* PtTiO4 (Cmmm), temperature: 300: r²SCAN+U lattice thermal conductivity along the c axis at 300 K (BTE, r2SCAN+U) 48.46 W/m·K